First-principles data

Crystal  Space group  Theory  Unit cell volume (Z = 1) [Å³]  Volume per atom [Å³]
TiRh3  Pm-3m  PET-OMAD-S (machine-learned potential)  54.74  13.69